According to DFT (r2SCAN), Sc5Mn2C7 in Cmmm has a unit cell volume (28 atoms) of 329.8 Å³.
According to DFT (r2SCAN), CdCu4In in F-43m has a unit cell volume (Z = 4) of 348.6 Å³.
According to DFT (r2SCAN), magnesium zirconium oxide (Mg$_3$ZrO$_5$) in P4$_2$/mmc has a unit cell volume of 221.4 Å³ and a number of atoms in the cell of 18.
According to DFT (r2SCAN), KHfO(AsO$_4$) in C2/c has a unit cell volume (32 atoms) of 459.5 Å³.
At the PET-MAD-S 1.6 (machine-learned potential) level, zinc-blende gallium phosphide in F$\bar{4}$3m shows a unit cell volume (8 atoms) of 161.8 Å³ and a volume per atom of 20.22 Å³.
At the DFT (r2SCAN) level, KCdSbBr6 in P312 shows a unit cell volume of 323.4 Å³ and a number of atoms in the cell of 9.
According to HSEsol, lithium zirconium selenide (LiZrSe$_2$) in P$\bar{3}$m1 has a unit cell volume of 77.47 Å³ and a number of atoms in the cell of 4.
At the PET-OMat-S (machine-learned potential) level, molybdenum mononitride in Cmcm shows a unit cell volume (Z = 8) of 161.4 Å³ and a volume per atom of 10.09 Å³.
According to DFT (r2SCAN), PtSbAs in P2$_1$/c has a unit cell volume of 254.5 Å³ and a number of atoms in the cell of 12.
According to DFT (r2SCAN), cerium magnesium rhodium germanide (Ce$_4$MgRh$_6$Ge$_6$) in Im$\bar{3}$m has a unit cell volume of 647.7 Å³ and a number of formula units Z of 2.
According to r2SCAN+rVV10, barium cadmium telluride (Ba$_2$CdTe$_3$) in Pnma has a unit cell volume of 897.1 Å³ and a number of formula units Z of 4.
According to r2SCAN+U, BaV$_2$SbO$_8$ in P$\bar{3}$ has a unit cell volume of 185.0 Å³, a number of formula units Z of 1 and a volume per atom of 15.42 Å³.
According to PET-MAD-S 1.6 (machine-learned potential), intermetallic Ca$_2$IrRhAl in Imm2 has a unit cell volume (10 atoms) of 204.6 Å³.
At the DFT (r2SCAN) level, intermetallic HfMoAl in Imma shows a unit cell volume (Z = 4) of 210.2 Å³.
According to r2SCANh, chalcopyrite CdSiAs2 in I-42d has a unit cell volume of 380.5 Å³ and a number of atoms in the cell of 16.
At the DFT (r2SCAN) level, intermetallic Hf$_2$Os$_3$Al in R$\bar{3}$m shows a unit cell volume (hexagonal axes) of 296.5 Å³ and a number of atoms in the cell of 18.